Computed values

Crystal & Symmetry & Theory & Remark & Result \\
\hline
alpha-SnSe & - & HSE06+SOC & - & undoped Seebeck coefficient (a, 600 K) -539 μV/K; undoped Seebeck coefficient (a, 900 K) -556 μV/K; undoped Seebeck coefficient (b, 600 K) -140 μV/K; undoped Seebeck coefficient (b, 900 K) -40 μV/K; undoped Seebeck coefficient (c, 600 K) -239 μV/K; undoped Seebeck coefficient (c, 900 K) -231 μV/K \\
Pt5InP & P4/mmm & r²SCAN+SOC & The undoped crystal's own electrons and holes change the coefficient by 10 μV/K or more up to 10²⁰ per cm³ at 300 K, up to 10²¹ at 600 K and up to 10²¹ at 900 K, and the second set's often at heavier doping and lower temperature too. Those values, of which some even have their sign reversed, hang on the overlap, and on giving electrons and holes the same relaxation time. r2SCAN can close a real gap. HSE06 gives these bands no gap & undoped Seebeck coefficient (a, 300 K) 4 μV/K; undoped Seebeck coefficient (a, 600 K) 5 μV/K; undoped Seebeck coefficient (a, 900 K) 3 μV/K; undoped Seebeck coefficient (c, 300 K) -7 μV/K; undoped Seebeck coefficient (c, 600 K) -14 μV/K; undoped Seebeck coefficient (c, 900 K) -21 μV/K \\
HfP2 & Pnma & r²SCAN+SOC & The undoped crystal's own electrons and holes change the coefficient by 10 μV/K or more up to 10²¹ per cm³ at 300 K, up to 10²¹ at 600 K and up to 10²¹ at 900 K, and the second set's often at heavier doping and lower temperature too. Those values, of which some even have their sign reversed, hang on the overlap, and on giving electrons and holes the same relaxation time. r2SCAN can close a real gap. HSE06 gives these bands no gap & undoped Seebeck coefficient (300 K) 0 μV/K; undoped Seebeck coefficient (600 K) -3 μV/K; undoped Seebeck coefficient (900 K) -9 μV/K \\
Cs2YbCl4 & I4/mmm, tetragonal & r²SCAN+SOC & The undoped crystal's own electrons and holes change the coefficient by 10 μV/K or more up to 10¹⁹ per cm³ at 300 K, up to 10²¹ at 600 K and up to 10²¹ at 900 K, and the second set's often at heavier doping and lower temperature too. Those values, of which some even have their sign reversed, hang on the gap, and on giving electrons and holes the same relaxation time. r2SCAN usually makes a gap too narrow; The holes are so heavy that they may hop rather than move in bands, which the calculation assumes & undoped Seebeck coefficient (300 K) -461 μV/K; undoped Seebeck coefficient (600 K) -234 μV/K; undoped Seebeck coefficient (900 K) -194 μV/K \\
chalcopyrite AgGaSe2 & - & HSE06+SOC & - & undoped Seebeck coefficient (900 K) -564 μV/K \\
CuBeGaSe3 & Cm & r²SCAN+SOC & The undoped crystal's own electrons and holes change the coefficient by 10 μV/K or more up to 10¹⁸ per cm³ at 900 K, and the second set's often at heavier doping and lower temperature too. Those values hang on the gap, and on giving electrons and holes the same relaxation time. r2SCAN usually makes a gap too narrow. HSE06 gives these bands a gap of 1.78 eV & undoped Seebeck coefficient (best conducting, 600 K) -234 μV/K; undoped Seebeck coefficient (best conducting, 900 K) -175 μV/K; undoped Seebeck coefficient (second, 600 K) -732 μV/K; undoped Seebeck coefficient (second, 900 K) -524 μV/K; undoped Seebeck coefficient (third, 600 K) -868 μV/K; undoped Seebeck coefficient (third, 900 K) -616 μV/K \\
ZnInPS & R3m, rhombohedral & r²SCAN+SOC & - & undoped Seebeck coefficient (600 K) -571 μV/K; undoped Seebeck coefficient (900 K) -356 μV/K \\
Ca2ZnAsN & P21/m & r²SCAN+SOC & The undoped crystal's own electrons and holes change the coefficient by 10 μV/K or more up to 10¹⁸ per cm³ at 900 K, and the second set's often at heavier doping and lower temperature too. Those values hang on the gap, and on giving electrons and holes the same relaxation time. r2SCAN usually makes a gap too narrow. HSE06 gives these bands a gap of 1.45 eV & undoped Seebeck coefficient (best conducting, 600 K) 692 μV/K; undoped Seebeck coefficient (best conducting, 900 K) 491 μV/K; undoped Seebeck coefficient (second, 600 K) -134 μV/K; undoped Seebeck coefficient (second, 900 K) -93 μV/K; undoped Seebeck coefficient (third, 600 K) -148 μV/K; undoped Seebeck coefficient (third, 900 K) -162 μV/K \\